Simulation summary

## C<sub>10</sub>H<sub>14</sub>MnO<sub>9</sub> (#2)
r2SCAN+rVV10 results
elastic constant (C11): 46.5 GPa
elastic constant (C12): 18.9 GPa
elastic constant (C13): 27.7 GPa
elastic constant (C22): 35.3 GPa
elastic constant (C23): 19.4 GPa
elastic constant (C33): 65.0 GPa

## RbOH·H<sub>2</sub>O (#36)
r²SCAN results
nearest neighbours (O–H): 0.97 Å
nearest neighbours (Rb–O): 2.93 Å

## Pb0.745Ba0.255S (Fm-3m), random alloy
HSE results
calculated band gap with spin-orbit coupling: 1.47 eV
calculated gap bowing: 3.35 eV

## MoRu3 (P-6m2)
r²SCAN results
highest mode slope: 1.4 cm-1/GPa
highest mode Gruneisen parameter: 1.97
least Gruneisen parameter of modes from 50 cm-1: 1.34
bulk modulus: 314 GPa

## a-Zr<sub>33.33</sub>O<sub>66.67</sub> (at.%), Gd<sub>Zr</sub> defect
HSE results
remark: this method missed its lab check; a learned potential made the glass
standard deviation over sites of the vertical level above valence band (charge 0 to -1): 0.23 eV

## LaScMoO<sub>6</sub> (#149)
r²SCAN results
elastic constant (C11): 251 GPa
elastic constant (C12): 132 GPa
elastic constant (C13): 91.9 GPa
elastic constant (C33): 154 GPa
elastic constant (C44): 49.5 GPa
elastic constant (C15): -19.1 GPa

## Gd<sub>2</sub>O<sub>3</sub> (#12)
HSE06, on the structure from r2SCAN results
electronic permittivity: 4.09
observed: Gd2O3 (phase not stated): electronic permittivity 4.4 (from n squared)

## Na<sub>2</sub>LaPuS<sub>4</sub> (#10)
r²SCAN results
energy above hull: 3 meV/atom
cohesive energy: 4.67 eV/atom
density: 4.67 g/cm³
formation energy with spin-orbit coupling: -2.021 eV/atom

## Al<sub>2</sub>B<sub>3</sub>P<sub>4</sub>As (#160)
SOGGA results
lowest optical phonon at the zone centre (negative if imaginary): 65.66 cm⁻¹

## GeAsP (#4), 600 K
r2SCAN+rVV10 results
lattice thermal conductivity within one 100 nm grain (a): 4.5 W/(m K)
lattice thermal conductivity within one 100 nm grain (b): 5.0 W/(m K)
lattice thermal conductivity within one 100 nm grain (c): 0.94 W/(m K)

## AuO (P21/c)
r²SCAN results
energy above hull: 11 meV/atom
cohesive energy: 3.24 eV/atom
density: 11.99 g/cm³
formation energy with spin-orbit coupling: -0.119 eV/atom

## Ba<sub>2</sub>Re<sub>6</sub>S<sub>11</sub> (#167)
r2SCAN with spin–orbit coupling results
valence spin splitting: 0.00 meV
valence spin splitting coefficient α: 0.00 eV Å
conduction spin splitting: 0.00 meV
conduction spin splitting coefficient α: 0.00 eV Å

## Si(110) with a ZnSnO<sub>3</sub>(11-20) overlayer
r2SCAN+rVV10 results
work of separation: 3.17 J/m²
shortest distance across: 1.67 Å
interface dipole: 0.362 eV

## Ti<sub>2</sub>TcCo (#225)
r²SCAN results
net moment: 0.0 μB/atom

## a-Hf<sub>0.7</sub>Mg<sub>0.22</sub>Si<sub>0.08</sub>O<sub>1.295</sub>N<sub>0.324</sub>
r2SCAN with HSE06's shift results
remark: a learned potential made the glass
calculated Tauc gap: 4.158 eV
refractive index at 633 nm: 2.101

## AgSbTe<sub>2</sub> (#166)
r2SCAN+rVV10 results
plasma frequency: 2.79 eV
rms Fermi velocity: 5.63 ×10⁵ m/s
resistivity times mean free path: 38.1 ×10⁻¹⁶ Ω m²
lowest plasma frequency: 2.78 eV
highest plasma frequency: 2.79 eV
resistivity times mean free path along best axis: 38.0 ×10⁻¹⁶ Ω m²